First-principles data

Q: What does GGA-PBEsol give for NbRuRhAl in I-4m2?
A: The electronic density of states near the Fermi level (within about 0.2 eV) is 0.398 states/eV per atom, the average vF is 5.080 10⁵ m/s, the Hill shear modulus is 89.88 GPa, the polycrystalline Young's modulus (Hill) is 239.3 GPa, the C11 is 326.1 GPa and the C12 is 186.1 GPa.

Q: What does r²SCAN+SOC give for Nb3Rh2Pt in P4/mmm?
A: The electronic density of states near the Fermi level (within about 0.2 eV) is 0.810 states/eV per atom.

Task: estimate the GGA-PBEsol result for Rh4Ru in R-3m.
Answer: electronic density of states near the Fermi level (within about 0.2 eV) 1.165 states/eV per atom

Task: estimate the HSEsol result for Cu2ZnGaTe4 in I-4 (+0.5% uniaxial strain along [100]).
Answer: electronic density of states near the Fermi level (within about 0.2 eV) 0.386 states/eV per atom

Q: What does GGA-PBEsol give for LiGe2 in R-3m (+3% uniaxial strain along [0001])?
A: The electronic density of states near the Fermi level (within about 0.2 eV) is 0.349 states/eV per atom, the average vF is 7.461 10⁵ m/s, the total energy per atom referenced to zero strain is 2.290 meV/atom and the uniaxial stress (+ tensile, − compressive) is 1.302 GPa.

Q: What does GGA-PBEsol give for TaMo3CN in Imm2?
A: The electronic density of states near the Fermi level (within about 0.2 eV) is 0.404 states/eV per atom, the Hill shear modulus is 166.7 GPa, the polycrystalline Young's modulus (Hill) is 419.9 GPa, the unscreened plasma energy averaged over polarisation directions is 3.908 eV, the direction-averaged ρλ is 14.66 10⁻¹⁶ Ω m² and the Poisson's ratio νH in the Hill approximation is 0.260.

Q: What does r²SCAN give for PtPdSi2 in P21/m (-1% biaxial strain in the (100) plane)?
A: The electronic density of states near the Fermi level (within about 0.2 eV) is 0.233 states/eV per atom, the total energy per atom referenced to zero strain is 3.044 meV/atom and the average in-plane stress (σxx + σyy)/2 (tensile > 0) is -3.052 GPa.

Task: estimate the r²SCAN result for V5Ru4Co in P4/mmm.
Answer: electronic density of states near the Fermi level (within about 0.2 eV) 0.888 states/eV per atom, electron spin polarization in an energy window around EF 69.65 % and largest single-site spin moment (m_max) 1.506 μ_B

Q: What does MS0 give for Sc2SnN in P63/mmc?
A: The electronic density of states near the Fermi level (within about 0.2 eV) is 0.303 states/eV per atom.

Q: What does LDA give for MgMnNi2C in P4/mmm (remark: not the ground state)?
A: The electronic density of states near the Fermi level (within about 0.2 eV) is 0.658 states/eV per atom, the electron spin polarization in an energy window around EF is -48.79 % and the largest single-site spin moment (m_max) is 1.308 μ_B.

Q: What does GGA-PBEsol give for TaCoGe in P4/nmm (+1.5% uniaxial strain along [001], other dimensions held)?
A: The electronic density of states near the Fermi level (within about 0.2 eV) is 0.444 states/eV per atom, the total energy per atom referenced to zero strain is 3.858 meV/atom and the uniaxial stress (+ tensile, − compressive) is 5.921 GPa.

Task: estimate the mTASK result for NbCu in Cmcm.
Answer: electronic density of states near the Fermi level (within about 0.2 eV) 0.556 states/eV per atom

Q: What does rev-vdW-DF2 give for Ni2AgAl3 in P4/mmm?
A: The electronic density of states near the Fermi level (within about 0.2 eV) is 0.311 states/eV per atom.

Q: What does HSE06 give for MgYSn2 in P4/mmm?
A: The electronic density of states near the Fermi level (within about 0.2 eV) is 0.459 states/eV per atom and the average vF is 6.905 10⁵ m/s.

Task: estimate the SCAN+rVV10 result for CuSe2 in P63/mmc.
Answer: electronic density of states near the Fermi level (within about 0.2 eV) 0.510 states/eV per atom

Task: estimate the GGA-PBEsol result for a (100)-oriented CeCoGeH surface in P4/nmm (9.9 Å film).
Answer: electronic density of states near the Fermi level (within about 0.2 eV) 2.011 states/eV per atom

Task: estimate the LDA result for PtCu2Al in I-4m2 (on the lattice of PtNi2Al).
Answer: electronic density of states near the Fermi level (within about 0.2 eV) 0.340 states/eV per atom and average vF 7.930 10⁵ m/s

Q: What does HSE06 give for CrB-type ScSi?
A: The electronic density of states near the Fermi level (within about 0.2 eV) is 0.404 states/eV per atom and the average vF is 5.657 10⁵ m/s.

Task: estimate the r²SCAN+D3(BJ)-ATM result for NbMo7 in Cmmm.
Answer: electronic density of states near the Fermi level (within about 0.2 eV) 0.542 states/eV per atom

Q: What does OFR2 give for VPt2S6 in P-3m1 (at 2 GPa)?
A: The electronic density of states near the Fermi level (within about 0.2 eV) is 0.307 states/eV per atom, the electron spin polarization in an energy window around EF is 68.00 % and the largest single-site spin moment (m_max) is 1.334 μ_B.

Task: estimate the rev-vdW-DF2 result for TaPd2Au in R-3m.
Answer: electronic density of states near the Fermi level (within about 0.2 eV) 0.673 states/eV per atom and average vF 5.458 10⁵ m/s

Task: estimate the r²SCAN result for a slab cut parallel to the (101) plane of V2Fe3Al (about 11 Å thick ({310} on the underlying cubic axes), with Ni for the outermost Fe) (remark: doubtful).
Answer: electronic density of states near the Fermi level (within about 0.2 eV) 0.729 states/eV per atom, electron spin polarization in an energy window around EF -10.89 % and largest single-site spin moment (m_max) 2.725 μ_B

Q: What does r²SCAN+D3(BJ) give for the (001) surface of LaPd4Sn6 in I-42m (5.0 Å film) (remark: doubtful)?
A: The electronic density of states near the Fermi level (within about 0.2 eV) is 0.551 states/eV per atom.

Task: estimate the LDA result for RuNi2Cu in P-6m2 (-0.75% uniaxial strain along [1-100]).
Answer: electronic density of states near the Fermi level (within about 0.2 eV) 1.095 states/eV per atom and average vF 3.162 10⁵ m/s

Q: What does HSEsol give for a (10-11)-oriented Cr2Pd2C surface in R-3m (4.8 Å film)?
A: The electronic density of states near the Fermi level (within about 0.2 eV) is 0.336 states/eV per atom, the electron spin polarization in an energy window around EF is 68.07 % and the largest single-site spin moment (m_max) is 3.084 μ_B.

Q: What does HSE06 give for BaAgCu in P-6m2?
A: The electronic density of states near the Fermi level (within about 0.2 eV) is 0.415 states/eV per atom and the average vF is 5.552 10⁵ m/s.

Q: What does optB88-vdW give for La2PdCu in P4/mmm?
A: The electronic density of states near the Fermi level (within about 0.2 eV) is 1.053 states/eV per atom, the average vF is 3.896 10⁵ m/s, the Hill shear modulus is 16.13 GPa, the polycrystalline Young's modulus (Hill) is 44.57 GPa, the C11 is 88.78 GPa and the C12 is 51.28 GPa.

Q: What does LDA give for Au3Ag2In in P-6m2 (+2.25% shear strain between [11-20] and [0001])?
A: The electronic density of states near the Fermi level (within about 0.2 eV) is 0.285 states/eV per atom.

Task: estimate the vdW-DF-cx result for Sc2AgSn in Fm-3m (on the lattice of Y2AgSn).
Answer: electronic density of states near the Fermi level (within about 0.2 eV) 1.217 states/eV per atom and average vF 1.825 10⁵ m/s

Task: estimate the LDA (VWN) result for ZrNiGe2 in P4/nmm.
Answer: electronic density of states near the Fermi level (within about 0.2 eV) 0.638 states/eV per atom

Q: What does optB88-vdW give for La2Rh2Sb in Immm?
A: The electronic density of states near the Fermi level (within about 0.2 eV) is 0.519 states/eV per atom.

Q: What does r²SCAN give for the (010) surface of La2ZnSi in P21/m (4.1 Å film)?
A: The electronic density of states near the Fermi level (within about 0.2 eV) is 0.873 states/eV per atom.